{"formula": "CdHgSeTe", "sg": "R3m, no. 160", "xc": "r2SCAN+rVV10", "magnetic moment [μB/formula unit]": 0.00}
{"formula": "HfV2O4", "sg": "Imma", "xc": "optPBE-vdW", "net moment per formula unit [μB]": 0.00}
{"formula": "GdHgNaPb", "sg": "F4̄3m, no. 216", "xc": "r2SCAN", "total spin moment per formula unit [μB]": 0.00}
{"formula": "Th4UO10", "sg": "R-3m", "xc": "r2SCAN+U", "total magnetic moment [μB/formula unit]": 2.00}